DFT results

Task: estimate the PBEsol result for Ir1 Rh2 Ta1 in No. 123.
Answer: heat of formation -0.65 eV/atom

Task: estimate the PET-OMat-S (machine-learned potential) result for InSn3 in I4/mmm.
Answer: C44 9.95 GPa, highest Gamma-point phonon wavenumber of the calculated cell 99.68 cm^-1, ΔE_mix vs. I4/mmm In and I4/mmm Sn -3.079 meV per atom, polycrystalline Poisson's ratio ν (Hill average) 0.441, longitudinal sound velocity vl (polycrystalline) 2.618 km/s and polycrystalline shear wave velocity 0.851 km/s

Task: estimate the PBE result for Cr1 N5 V4 in No. 187.
Answer: heat of formation -1.02 eV/atom

Task: estimate the HSE06 result for B1 lithium chloride.
Answer: calculated band-gap energy 7.90 eV
Experiment gives it a band gap of 9.5 eV (approximate, exciton absorption not clearly separated, optical absorption).

Q: What does r2SCAN give for Ba3 Gd2 Lu2 O9 in No. 146?
A: The average volume per atom is 16.9 A^3/atom.

Task: estimate the r2SCAN, for the best-conducting or the mean polarisation result for Ca1 Ga1 Hg1 in No. 187.
Answer: lowest plasmon energy for the electric field along the most conductive direction or averaged over directions 7.06 eV

Task: estimate the r2SCAN+D3(BJ) result for Mg1 Se2 Zn1 in No. 160.
Answer: CBM effective mass 0.16 m0

Task: estimate the r2SCAN+rVV10 result for Tl3AgI4 in I-43m.
Answer: magnetic moment per atom 0.00 μ_B/atom